AgAlMg₂ in No. 47 / r2SCAN / field gradient Vzz (Mg): -0.30 ×10²¹ V/m² / field gradient's asymmetry (Mg): 0.90 / quadrupole coupling size (Mg): 1.44 MHz / highest NQR line (Mg): 0.386 MHz / field gradient Vzz (Ag): 2.85 ×10²¹ V/m² / field gradient's asymmetry (Ag): 0.11
PuRb₂Se₄Sn in No. 10 / r²SCAN+rVV10 / field gradient Vzz (Sn): 1.46 ×10²¹ V/m² / field gradient's asymmetry (Sn): 0.05
AsEuHO₄ in No. 13 / r2SCAN / field gradient Vzz (Eu): 8.88 ×10²¹ V/m² / field gradient's asymmetry (Eu): 0.54 / quadrupole coupling size (Eu): 194 MHz / highest NQR line (Eu): 55.3 MHz / field gradient Vzz (H): 0.43 ×10²¹ V/m² / field gradient's asymmetry (H): 0.99
F₆FeRb₂Sb in No. 139 / r²SCAN+U / field gradient Vzz (Rb): 1.16 ×10²¹ V/m² / field gradient's asymmetry (Rb): 0.02 / quadrupole coupling size (Rb): 3.74 MHz / highest NQR line (Rb): 1.87 MHz / field gradient Vzz (Fe): 13.1 ×10²¹ V/m² / field gradient's asymmetry (Fe): 0.00
ScCu5Al2 in P4/mmm / r2SCAN / field gradient Vzz (Sc): -1.29 ×10²¹ V/m² / field gradient's asymmetry (Sc): 0.00 / quadrupole coupling size (Sc): 6.88 MHz / highest NQR line (Sc): 1.47 MHz
WCrIr6 in P-6m2 / r2SCAN / field gradient Vzz (W): -6.41 ×10²¹ V/m² / field gradient's asymmetry (W): 0.00 / field gradient Vzz (Cr): -0.39 ×10²¹ V/m² / field gradient's asymmetry (Cr): 0.00 / quadrupole coupling size (Cr): 1.42 MHz / highest NQR line (Cr): 0.710 MHz
CaH₄N₁₂P₆ in No. 64 / r2SCAN / field gradient Vzz (Ca): -2.23 ×10²¹ V/m² / field gradient's asymmetry (Ca): 0.07 / quadrupole coupling size (Ca): 2.20 MHz / highest NQR line (Ca): 0.472 MHz / field gradient Vzz (H): 3.36 ×10²¹ V/m² / field gradient's asymmetry (H): 0.18
AgAlZn₁₄ in No. 38 / r2SCAN / field gradient Vzz (Ag): 6.68 ×10²¹ V/m² / field gradient's asymmetry (Ag): 0.06 / field gradient Vzz (Al): 3.12 ×10²¹ V/m² / field gradient's asymmetry (Al): 0.22 / quadrupole coupling size (Al): 11.1 MHz / highest NQR line (Al): 3.29 MHz